PBEsol+DMFT gives a two-dimensional (2D) nanosheet of cobalt(II) telluride (CoTe) (space group #129) (1 monolayer) an electronic specific heat coefficient C$_{el}$/T of 9.440 mJ/(mol K²).
PBEsol+DMFT predicts that TiCoFe$_4$ (space group #216) has an electronic specific heat coefficient C$_{el}$/T of 170.10 mJ/(mol K²).
PBEsol+DMFT gives TiAsTe$_4$ (space group #10) an electronic specific heat coefficient C$_{el}$/T of 5.856 mJ/(mol K²).
PBEsol+DMFT predicts that Ti2MnPd2CoAl2 (space group P-4m2) has an electronic specific heat coefficient C$_{el}$/T of 15.632 mJ/(mol K²).
PBEsol+DMFT predicts that HfNi$_2$Ga (space group #225) has an electronic specific heat coefficient C$_{el}$/T of 8.388 mJ/(mol K²).
PBEsol+DMFT gives FeTi$_2$S$_4$ (space group #12) (at a pressure of 2 GPa) an electronic specific heat coefficient C$_{el}$/T of 12.453 mJ/(mol K²).
PBEsol+DMFT predicts that Ru$_2$IrNi$_2$Al$_5$ (space group #99) (-3% uniaxial deformation along [100]) has an electronic specific heat coefficient C$_{el}$/T of 11.30 mJ/(mol K²).
PBEsol+DMFT gives Nb$_6$CuP$_2$ (space group #189) an electronic specific heat coefficient C$_{el}$/T of 21.375 mJ/(mol K²).